First-principles data

At the r²SCAN level, LaRhZnGe₂ in I-4m2, tetragonal shows a volume of the unit cell (Z = 2) of 189.5 Å³ and a volume per atom of 18.95 Å³. At the PBEsol level, Zr2S3Se in Imm2 shows a volume of the unit cell (24 atoms) of 556.9 Å³ and a volume per atom of 23.20 Å³. According to r²SCAN, NaGaS in Cmcm has a volume of the unit cell of 249.5 Å³ and a number of atoms in the cell of 12. According to PBE, wurtzite GaSb in P63mc has a volume of the unit cell of 120.1 Å³ and a number of atoms in the cell of 4. According to r²SCAN+rVV10, Hf₂SnSb₃ in P-4m2, tetragonal has a volume of the unit cell of 141.2 Å³ and a number of formula units Z of 1. According to PET-OMat-S (machine-learned potential), LaCuSi in P4/nmm has a volume of the unit cell of 125.5 Å³, a number of atoms in the cell of 6 and a volume per atom of 20.91 Å³. According to r²SCAN+rVV10, FeHfNS₂ in P321, trigonal has a volume of the unit cell (Z = 12) of 942.0 Å³. At the PBE level, CH₂B₂O₂ in I2₁2₁2₁, orthorhombic shows a volume of the unit cell (28 atoms) of 347.8 Å³.